Calculated properties

When an oxygen interstitial in AlB2-type NbB2 is calculated with r2SCAN (remark: in a cell of 24 atoms), the binding energy of one added O atom is -1.37 eV and the volume that one added O atom takes up is 12.9 Å³.